HfTiSiGe (space group #47) by GGA-PBE -> volume of the unit cell (4 atoms) 68.05 Å³